First-principles data

tetragonal Ag1 Ga1 O6 Ti2 (P4/mmm, #123)
functional: DFT (PBEsol)
unit cell volume (10 atoms): 111.1 Å³

MgScPt4Ga2 (Amm2)
functional: DFT (PBEsol)
volume of the unit cell: 254.4 Å³
number of atoms in the cell: 16

trigonal As1 Ga1 P1 Tl1 (P3m1, #156)
functional: DFT (PBEsol)
unit cell volume: 99.22 Å³
number of formula units Z: 1
volume per atom: 24.81 Å³

tetragonal As4 Ge1 Si1 Zn2 (I4̄, #82)
functional: PBEsol+D3(BJ)
unit cell volume: 340.0 Å³
number of formula units Z: 2
volume per atom: 21.25 Å³

monoclinic Ge1 N4 Sn2 (Pm, #6)
functional: DFT (PBE)
unit cell volume (14 atoms): 217.3 Å³
volume per atom: 15.52 Å³

tetragonal Cu3 Pt2 (I4/mmm, #139)
functional: HSEsol
unit cell volume (10 atoms): 128.2 Å³

CsCl-type rhodium aluminide
functional: rVV10
volume of the conventional unit cell (Z = 1): 27.56 Å³
volume per atom: 13.78 Å³

trigonal ordered ZnS₀.₅Te₀.₅ (P3m1, #156)
functional: PET-OMat-S (machine-learned potential)
unit cell volume (4 atoms): 99.23 Å³
volume per atom: 24.81 Å³

rhombohedral thallium antimony telluride (R3̄m, #166)
functional: mBEEF
conventional cell volume (hexagonal axes, Z = 3): 404.3 Å³

tetragonal Cu1 Mg4 Si1 (I422, #97)
functional: DFT (r2SCAN)
volume of the unit cell: 220.4 Å³
number of atoms in the cell: 12
volume per atom: 18.37 Å³

monoclinic Ce6 P1 S2 Se3 (C2/m, #12)
functional: DFT (r2SCAN)
volume of the unit cell: 631.9 Å³
number of formula units Z: 2
volume per atom: 26.33 Å³

rhombohedral Cl3 In1 Sn1 (R3c, #161)
functional: r²SCAN+rVV10
unit cell volume (hexagonal axes): 885.9 Å³
number of atoms in the cell: 30